Formula & Symmetry & Case & Method & Remark & Result \\
\hline
KLi2Bi3S6 & #12 & - & r2SCAN & - & electron effective mass along the b axis 0.21 m₀; m_e* (24° from [101]) 0.26 m₀; m_e* (15° from [10−1]) 2.2 m₀ \\
Mg2Zn2HfSnO8 & C2/m & - & r2SCAN+rVV10 & - & electron effective mass m* 0.32 m₀ \\
ZrZnGe & I4/mmm & - & r2SCAN & - & reflectance at a wavelength of 450 nm 47 %; reflectance at a wavelength of 550 nm 46 %; reflectance at a wavelength of 633 nm 47 %; reflectance at a wavelength of 650 nm 48 % \\
HfIr2 & #65 & - & r2SCAN & - & shear modulus G 130 GPa; elastic modulus 335 GPa \\
Y3RuPt2In2Sn & #38 & - & r2SCAN & - & density of states at the Fermi level 0.62 per eV per atom \\
Na3PdSc3O8 & #166 & - & r2SCAN shifted to the HSE06 gap & - & optical absorption edge at 1 μm⁻¹ (direct transitions only) 3.91 eV; calculated absorption threshold measured from the band-gap energy 0.53 eV; optical absorption edge at 10 μm⁻¹ (direct transitions only) 4.35 eV; optical absorption coefficient for vertical transitions at a wavelength of 589 nm 0.00 per μm; maximum theoretical PV efficiency for a 0.5-micrometer-thick absorber (direct absorption only) 0.3 % \\
Rh3Sn2 & #164 & - & r2SCAN & - & density of states at the Fermi level 0.28 per eV per atom \\
Y6Te2Se & #12 & - & r2SCAN+rVV10 & - & principal component of the electric field gradient at the tellurium site -9.47 ×10²¹ V/m²; Te quadrupolar asymmetry parameter η_Q 0.31; principal component of the electric field gradient at the selenium site -1.17 ×10²¹ V/m²; Se quadrupolar asymmetry parameter η_Q 0.04 \\
Cu2AlBS4 & #82 & Be replacing B (BeB), at the chemical potential limit most favorable to the defect & r2SCAN with HSE06 band edges & further charges may be stable & formation energy at the VBM for charge state 0 0.33 eV; formation energy at the VBM for charge state -1 1.21 eV \\
RbLiWO4 & #9 & - & HSE06 & - & calculated direct band gap 6.49 eV; calculated band gap with SOC 6.46 eV; calculated lowest direct energy gap with spin–orbit effects 6.49 eV \\
Hf6ZnAl & #123 & - & r2SCAN & - & distance between the nearest hafnium and aluminum atoms 3.04 angstrom; shortest Hf–Hf distance 3.04 angstrom; distance between the nearest hafnium and zinc atoms 3.04 angstrom \\
DyTaO4 & #15 & - & r2SCAN & - & formation energy per atom -3.58 eV/atom \\
β-ZrNBr & - & Br interstitial (Br_i), at the chemical potential limit most favorable to the defect & r2SCAN+rVV10 with HSE06 band edges & - & formation energy at the VBM for charge state +1 3.15 eV; formation energy at the VBM for charge state 0 5.23 eV; formation energy at the VBM for charge state -1 6.69 eV \\
TiSn2O6 & #136 & - & HSE06 & - & formation energy per atom -2.15 eV/atom \\
Ba4ZnNb3O12 & #229 & - & r2SCAN & - & calculated E_g 0.00 eV \\
Pm-3m ThRh3(110) on a Fm-3m Cu(110) substrate, lattice match 3 & - & - & r2SCAN+rVV10 & - & interface separation energy 3.64 J/m2; smallest cross-interface atomic separation 2.39 angstrom; contact potential -0.260 eV \\
BaMgTe2 & Pnma & I on Te's site, site 4c at 0.13 0.25 0.75, in the growth that favours it most & r2SCAN+rVV10 with HSE06 band edges & - & formation energy at the VBM for charge state +1 -1.17 eV; formation energy at the VBM for charge state 0 0.77 eV; formation energy at the VBM for charge state -1 3.26 eV \\
Fm-3m HfN(100) on an I-42d CuInTe2(001) substrate & - & - & r2SCAN+rVV10 & this method failed a lab check: work of separation & interface separation energy 1.53 J/m2 \\
TeOF2 & #4 & - & r2SCAN & - & n for E ∥ (θ = 21° from z, φ = 180° from x) 1.776; n for E ∥ (θ = 69° from z, φ = 0° from x) 1.806; refractive index for light polarized along the b axis 1.821 \\
Fe3PtAl3Si & #146 & - & r2SCAN & - & formation energy per atom -0.39 eV/atom \\
LaCuAlSi2 & #107 & - & BLYP & - & density of states N(E) averaged over approximately E_F ± 0.2 eV 0.295 states/eV per atom \\
Al5P4Sb & I-4 & (100) surface, 13.3 Å film & PBEsol & - & calculated E_g 0.46 eV \\
Sc2S & P-3m1 & +1.2% uniaxial strain along [1-100] & HSE06 & - & wavenumber of the lowest-lying optical phonon at the Brillouin zone centre (negative if imaginary) 178.9 cm^-1 \\
Ca4As2ClI & #12 & - & PBE0-1/3 & - & calculated E_g 3.44 eV \\
Mo2GeC & #194 & - & r2SCAN & - & ε″ (interband, 3 eV) 13; ε″ (interband, 5 eV) 13 \\
Sc2Rh5ZnSi2 & #127 & - & r2SCAN & - & plasma frequency ω_p 2.64 eV; rms Fermi velocity ⟨v_F²⟩^(1/2) 4.77 ×10⁵ m/s; product of resistivity and mean free path 35.6 ×10⁻¹⁶ Ω m²; lowest Drude plasma frequency 1.37 eV; ω_p,max 4.14 eV; electrical resistivity times electron mean free path (ρ·λ) for transport along the best axis 15.2 ×10⁻¹⁶ Ω m² \\
a-(HfO2)0.53(SiO2)0.27(BaO)0.2 & - & - & r2SCAN+rVV10 & a learned potential made the glass & density 6.439 g cm⁻³; Young's modulus E 83.2 GPa; average cation coordination number 5.85; average nearest-neighbor bond length 2.204 angstrom; formation energy -3.46 eV/atom \\
Cu5Au4Al & #2 & (001) slab & r2SCAN & - & vacuum work function 4.67 eV \\
SrMgInAl2 & #44 & - & r2SCAN & - & distance between the nearest indium and aluminum atoms 2.72 angstrom; shortest Al–Al distance 2.74 angstrom; distance between the nearest magnesium and aluminum atoms 2.78 angstrom; distance between the nearest strontium and aluminum atoms 3.48 angstrom \\
VCoRh2 & P4/mmm & - & r2SCAN & - & density of states at the Fermi level 0.61 per eV per atom \\
Ni2FeSbO6 & #146 & (10-14) slab & r2SCAN+U & may be polar & surface formation energy 1.53 J/m2 \\
BaBe2(BO3)2 & #70 & mobile holes (h⁺) & HSE06 + spin-orbit coupling & - & Seebeck coefficient (1e+18 cm⁻³ doping, 300 K) 654 μV/K; Seebeck coefficient (1e+19 cm⁻³ doping, 300 K) 457 μV/K; Seebeck coefficient (1e+20 cm⁻³ doping, 300 K) 266 μV/K; Seebeck coefficient (1e+21 cm⁻³ doping, 300 K) 114 μV/K \\